- BiInCl6 [R-3]: DFT (PBEsol) (remark: doubtful) harmonic average of the effective mass of holes over crystal directions 1.521 m_0
- Ca2GeTe3 [P-3m1]: DFT (r2SCAN) (remark: doubtful) harmonic average of the effective mass of holes over crystal directions 1.323 m_0